DFT results

Calculations on Nb₂NiO₆ [P1̄] with r2SCAN+U yield a magnetic moment per atom of 0.22 μ_B/atom.